Simulation summary

formula & space group & functional & remark & magnetic moment [μB/formula unit] \\
\hline
MnBe2 & P63/mmc & GGA-PBE & - & 0.00 \\
pyrite-type ZnSe₂ & - & r2SCAN meta-GGA & - & 0.00 \\
Sn₄TeSe₇ & R3m & r2SCAN meta-GGA & - & 0.00 \\
SrTh₄Co₃Ni & Pmmn & r2SCAN+rVV10 & - & 0.00 \\
Hf₂Co₃Ir & R3̄m & r2SCAN meta-GGA & - & 4.06 \\
Ba4SrFeOs2O12 & C2/m & r2SCAN+U & - & 0.00 \\
Pt13As2S24 & C2/m & r2SCAN meta-GGA & - & 0.00 \\
KCuGaF₆ & C2 & LAK & another spin order may be lower & 1.00 \\
V₂WZn & P4/mmm & r2SCAN meta-GGA & - & 0.00 \\
CoPdTiO₆ & P312 & r2SCAN+U & - & 0.00 \\
Y3MnN & Pm-3m & r2SCAN meta-GGA & - & 5.0 \\
CaY₃Pd₄ & Im3̄m & GGA-PBEsol & - & 0.00 \\